Compound; Symmetry; Case; Method; Result
CdCu2SiTeSe3; Cm, No. 8; -; r2SCAN; "ΔE_hull 21 meV per atom; atomization energy per atom 3.32 eV/atom; density ρ 5.53 g/cm³; energy of formation including the spin-orbit interaction -0.397 eV/atom"
C6H4ClNO; P21, No. 4; +2% biaxial strain in the (100) plane, other dimensions held; PBEsol+D3(BJ); calculated minimum vertical band gap 0.624 eV